DFT results

LaPd [P21/m, #11] by PBEsol -> unit cell volume (Z = 2) 98.14 Å³